At the PBEsol level, SnSiCo6Ge4 in P6/mmm shows a volume of the conventional unit cell of 164.3 Å³ and a number of formula units Z of 1.